DFT results

At the r2SCAN+rVV10 level, R-3m SrZrN2(10-14) on Pnma Zr3N4(101) shows an ideal work of separation (W_sep) of 1.88 J/m² and a shortest nearest-neighbour distance across the interface of 2.12 Å. At the r2SCAN+rVV10 level, tantalum nitride (10-10) [P-6m2] deposited on HoNiSb(100) (remark: this method failed a lab check: work of separation) shows an ideal work of separation (W_sep) of 1.98 J/m². At the r2SCAN+rVV10 level, zirconium(10-10) deposited on copper(100), lattice match 4 shows an ideal work of separation (W_sep) of 3.43 J/m², a shortest nearest-neighbour distance across the interface of 2.59 Å and a contact potential difference (CPD) of -0.896 eV. At the r2SCAN+rVV10 level, I-42d CuGaSe2(101) on Pmn21 Ag3PS4(010) shows an ideal work of separation (W_sep) of 0.36 J/m², a shortest nearest-neighbour distance across the interface of 2.14 Å and an interfacial dipole energy of -0.08 eV. At the r2SCAN+rVV10 level, aluminum phosphide (110) deposited on gallium arsenide (110) shows an ideal work of adhesion of 1.96 J/m², a smallest atom-to-atom distance between the two slabs of 2.38 Å and a dipole at the interface of 0.00 eV. According to r2SCAN+rVV10, silver(100) deposited on lithium orthoniobate (100) (remark: this method failed a lab check: work of separation) has an ideal work of separation (W_sep) of 0.74 J/m². According to r2SCAN+rVV10, tantalum diantimonide (10-1) deposited on rubidium oxide (100) (remark: this method failed a lab check: work of separation) has an ideal work of separation (W_sep) of 0.598 J/m². According to r2SCAN+rVV10, Sr2PdO3(001) deposited on Ba2NF(0001) has an ideal work of separation (W_sep) of 0.66 J/m², a shortest nearest-neighbour distance across the interface of 2.40 Å and an interfacial dipole energy of -0.61 eV.